DFT results

CaPd6Sn6 (Immm) / r²SCAN / N_3d(EF) of Ca in states/(eV·Ca atom) 0.55 / N_4d(EF) of Pd in states/(eV·Pd atom) 0.30 / N_5s(EF) of Sn in states/(eV·Sn atom) 0.084 / N_5p(EF) of Sn in states/(eV·Sn atom) 0.42
tetragonal Ag2AuSnTe4 (I-42m) / r2SCAN+rVV10 / N_4d(EF) of Ag in states/(eV·Ag atom) 0.20 / N_5d(EF) of Au in states/(eV·Au atom) 0.33 / N_5s(EF) of Sn in states/(eV·Sn atom) 0.015 / N_5p(EF) of Sn in states/(eV·Sn atom) 0.059 / N_5s(EF) of Te in states/(eV·Te atom) 0.006 / N_5p(EF) of Te in states/(eV·Te atom) 0.68
Zr6Co23 (Fm-3m) / r²SCAN / N_4d(EF) of Zr in states/(eV·Zr atom) 0.62 / N_3d(EF) of Co in states/(eV·Co atom) 0.58
RhPdAuBi (F-43m) / r²SCAN / N_4d(EF) of Rh in states/(eV·Rh atom) 1.48 / N_4d(EF) of Pd in states/(eV·Pd atom) 0.41 / N_5d(EF) of Au in states/(eV·Au atom) 0.15 / N_6s(EF) of Bi in states/(eV·Bi atom) 0.15 / N_6p(EF) of Bi in states/(eV·Bi atom) 0.44
rhombohedral BaRh2Sb (R-3m) / r2SCAN+rVV10 / N_5d(EF) of Ba in states/(eV·Ba atom) 0.28 / N_4d(EF) of Rh in states/(eV·Rh atom) 0.42 / N_5s(EF) of Sb in states/(eV·Sb atom) 0.017 / N_5p(EF) of Sb in states/(eV·Sb atom) 0.33
orthorhombic Mg3WN3 (Cmcm) / r²SCAN / N_5d(EF) of W in states/(eV·W atom) 0.13 / N_2p(EF) of N in states/(eV·N atom) 0.018
hexagonal CeNi2Zn (P6_3/mmc) / r²SCAN / N_5d(EF) of Ce in states/(eV·Ce atom) 0.83 / N_4f(EF) of Ce in states/(eV·Ce atom) 1.87 / N_3d(EF) of Ni in states/(eV·Ni atom) 0.49 / N_3d(EF) of Zn in states/(eV·Zn atom) 0.024
Y6GaSn2 (P-62m) / r²SCAN / N_4d(EF) of Y in states/(eV·Y atom) 0.52 / N_4s(EF) of Ga in states/(eV·Ga atom) 0.013 / N_4p(EF) of Ga in states/(eV·Ga atom) 0.12 / N_5s(EF) of Sn in states/(eV·Sn atom) 0.005 / N_5p(EF) of Sn in states/(eV·Sn atom) 0.13